With r²SCAN+SOC, we obtain for orthorhombic Ba4Pd2CuAuP4 (Imm2, orthorhombic) a density of states within about 0.4 eV of the Fermi level of 0.284 states/eV per atom and an energy of mixing from Ba2PdCuP2 and Ba2PdAuP2 in the P-6m2 structure of -1.568 meV/atom.
With DFT-PBEsol, we obtain for cubic Mn23C6 (Fm-3m, cubic) (remark: doubtful) a density of states within about 0.4 eV of the Fermi level of 1.107 states/eV per atom, a spin polarisation near the Fermi level of 7.10 % and a largest spin moment on one atom of 1.833 μB.
Calculations on ScCoAgZn (Imm2) with HSE12s yield a density of states within about 0.4 eV of the Fermi level of 0.428 states/eV per atom, a spin polarisation near the Fermi level of 4.85 % and a largest spin moment on one atom of 1.972 μB.
With AM05, we obtain for orthorhombic CuAsSe (Pnma, orthorhombic) a density of states within about 0.4 eV of the Fermi level of 0.151 states/eV per atom.
With DFT-PBEsol, we obtain for triclinic ordered Sn2SbTe2.5Se1.5 (P1, triclinic) a density of states within about 0.4 eV of the Fermi level of 0.358 states/eV per atom and an energy of mixing from Sn2SbSe4 and Sn2SbTe4 in the Fdd2 structure of 11.58 meV/atom.
With r²SCAN+rVV10, we obtain for a substitutional lead impurity at the bismuth site in cubic Ti6ZnBi (Pm-3, cubic) (on 1 of 4 sublattice sites) a density of states within about 0.4 eV of the Fermi level of 1.288 states/eV per atom.
With DFT-PBEsol, we obtain for L12 CoPt3 a density of states within about 0.4 eV of the Fermi level of 1.325 states/eV per atom, a spin polarisation near the Fermi level of -42.08 % and a largest spin moment on one atom of 1.943 μB. When CoPt3 (Pm-3m) is measured, the ordered moment is 1.64 μB (L1_2 ordered, for Co, bulk, chemically ordered, polarized neutron scattering).
Calculations on trigonal ordered Ti0.8Zr0.2Se2 (P-3m1, trigonal) (+1.5% [1-100]/[11-20] shear strain) with DFT (LDA) yield a density of states within about 0.4 eV of the Fermi level of 0.396 states/eV per atom.
With r²SCAN+D3(BJ), we obtain for rhombohedral MgTi2C (R3m, rhombohedral) a density of states within about 0.4 eV of the Fermi level of 0.682 states/eV per atom.
With hybrid DFT (HSE06), we obtain for a substitutional copper impurity at the cobalt site in monoclinic LaCoAs2 (C2/m, monoclinic) (on 1 of 8 sublattice sites) (remark: doubtful: the cell isn't fully relaxed) a density of states within about 0.4 eV of the Fermi level of 0.122 states/eV per atom, a spin polarisation near the Fermi level of -11.25 %, a net spin moment of the cell of 15.56 μB and a largest spin moment on one atom of 2.344 μB.
Calculations on a substitutional cadmium impurity at the indium site in trigonal Pt2InS3 (P-3m1, trigonal) (16.7% Cd doping) with HLE17 yield a density of states within about 0.4 eV of the Fermi level of 0.305 states/eV per atom.
Calculations on Zr3Ir6FeCo2 (C2/m) with hybrid DFT (HSE06) (remark: not the ground state; doubtful: the cell isn't fully relaxed) yield a density of states within about 0.4 eV of the Fermi level of 0.288 states/eV per atom, a spin polarisation near the Fermi level of -52.38 %, a largest spin moment on one atom of 3.643 μB and an energy of mixing from ZrIr2Co and ZrIr2Fe in the P4/mmm structure of -164.6 meV/atom.
Calculations on In substituting for Mg in MgAg4Al2 (R-3m) (1 in 4) with HSEsol yield a density of states within about 0.4 eV of the Fermi level of 0.237 states/eV per atom.
Calculations on a neutral gold antisite on the indium site (next to 3 Ag, 5 Au and 2 In) in monoclinic Au3Ag2In3 (C2/m, monoclinic) (24 atoms/cell) with DFT (r2SCAN) yield a density of states within about 0.4 eV of the Fermi level of 0.306 states/eV per atom.
Calculations on Ti4C3Ge (P63/mmc) with hybrid DFT (HSE06) yield a density of states within about 0.4 eV of the Fermi level of 0.228 states/eV per atom, a shear modulus (Hill average) of 162.1 GPa, a Young's modulus (Hill average) of 386.9 GPa, an elastic constant C11 of 437.6 GPa, an elastic constant C12 of 103.4 GPa and an elastic constant C13 of 105.2 GPa.
With DFT (r2SCAN), we obtain for orthorhombic Cu2SO (Fmmm, orthorhombic) a density of states within about 0.4 eV of the Fermi level of 0.468 states/eV per atom.
With DFT-PBEsol, we obtain for a neutral palladium vacancy in orthorhombic Pt2PdGe (Fmmm, orthorhombic) (32 atoms/cell) a density of states within about 0.4 eV of the Fermi level of 0.379 states/eV per atom.
Calculations on hexagonal Mg3Pt3Al2 (P63/mcm, hexagonal) with r²SCAN+rVV10 yield a density of states within about 0.4 eV of the Fermi level of 0.346 states/eV per atom.
Calculations on orthorhombic TiNb (Pmmn, orthorhombic) with DFT (LDA) yield a density of states within about 0.4 eV of the Fermi level of 1.683 states/eV per atom.
Calculations on monoclinic ordered Pt3Te0.5Se3.5 (Cm, monoclinic) with OFR2 yield a density of states within about 0.4 eV of the Fermi level of 0.342 states/eV per atom.
Calculations on tetragonal MgRh4NiIn2 (P4/mmm, tetragonal) with DFT-PBEsol yield a density of states within about 0.4 eV of the Fermi level of 0.729 states/eV per atom, a spin polarisation near the Fermi level of -32.46 % and a largest spin moment on one atom of 0.886 μB.
Calculations on a neutral H interstitial in BiRu3O6 (R3) (30-atom cell) with OFR2 yield a density of states within about 0.4 eV of the Fermi level of 0.586 states/eV per atom.
Calculations on tetragonal Mg2Pt9Ru (P4/mmm, tetragonal) with PBEsol+SOC yield a density of states within about 0.4 eV of the Fermi level of 0.950 states/eV per atom.
Calculations on triclinic FeCoPt6Cu8 (P-1, triclinic) with r²SCAN+rVV10 yield a density of states within about 0.4 eV of the Fermi level of 0.464 states/eV per atom, a spin polarisation near the Fermi level of -28.34 %, a largest spin moment on one atom of 3.268 μB and an energy of mixing from CoPt3Cu4 and FePt3Cu4 in the C2/m structure of -2.518 meV/atom.
Calculations on monoclinic ordered Ta0.5Nb1.5NiSi2 (Cm, monoclinic) with DFT (r2SCAN) yield a density of states within about 0.4 eV of the Fermi level of 0.303 states/eV per atom, a shear modulus (Hill average) of 138.1 GPa, a Young's modulus (Hill average) of 342.5 GPa, an energy of mixing from Nb2NiSi2 and Ta2NiSi2 in the Immm structure of -1.031 meV/atom, a Poisson's ratio (Hill average) of 0.240 and a longitudinal speed of sound in a polycrystal of 7.048 km/s.
Calculations on a neutral calcium antisite on the indium site in tetragonal Ca4Zn3In (I4/mmm, tetragonal) (32 atoms/cell) with DFT (LDA) yield a density of states within about 0.4 eV of the Fermi level of 0.688 states/eV per atom.
Calculations on Cd substituting for Ti (site 2 of 2) in D024 TiPt3 (P63/mmc) (1 in 8) with DFT-PBEsol yield a density of states within about 0.4 eV of the Fermi level of 0.480 states/eV per atom.
With DFT-PBEsol, we obtain for orthorhombic CrRhNi2 (F222, orthorhombic) ((001) biaxial strain, ε∥ = +2.4%, ε⊥ = 0) (remark: doubtful: it relaxed to a cell whose proportions differ from the given one's by over 8%) a density of states within about 0.4 eV of the Fermi level of 1.327 states/eV per atom, a largest spin moment on one atom of 1.622 μB and a mean in-plane stress, positive in tension of 11.21 GPa.
Calculations on a neutral Pt vacancy (next to 4 In, 6 Pd and 2 Pt) in PtPdIn (C2/m) (36-atom cell) with DFT (r2SCAN) yield a density of states within about 0.4 eV of the Fermi level of 0.326 states/eV per atom.
With DFT-PBEsol, we obtain for monoclinic MnAl5 (P21/m, monoclinic) a density of states within about 0.4 eV of the Fermi level of 0.563 states/eV per atom.
Calculations on a substitutional antimony impurity at the tungsten site in alpha-tungsten diphosphide (on 1 of 12 sublattice sites) with optB88-vdW yield a density of states within about 0.4 eV of the Fermi level of 0.351 states/eV per atom.
Calculations on monoclinic ordered Hf0.5Ti0.5MoSi4 (P2, monoclinic) with rev-vdW-DF2 yield a density of states within about 0.4 eV of the Fermi level of 0.352 states/eV per atom.